Computed values

Formula; Space group; System; Theory; Remark; Surface energy [J/m^2]
MgIr3O6 (1 1 0); P21; -; r2SCAN; -; 1.69
BaSrZr2O6; I-42m; (100) surface, 11.6 Å film; MACE-MPA-0 (machine-learned potential); -; 0.99
BaAg2VS4 (0 0 1); I222; Ag termination above 2 S; r2SCAN; -; 0.33
BaRhCu2 (11-20); R-3m; 8.5-Å-thick slab; PET-OMAD-S (machine-learned potential); -; 1.11
Sr6MnIn(BO3)6; P-1; (1-12) surface, ending in O over O, 2 O, B and Sr; r2SCAN+U; -; 0.92
AlB2-type TiB2 (10-11); -; -; PBEsol; -; 3.50
Sr2CaTi3Pd6Sb6; Fdd2; (131) surface; r2SCAN; may be polar; 0.96
LiAlH4 (0 0 1); I41/a; 5.2-Å-thick slab; r2SCAN; -; 0.17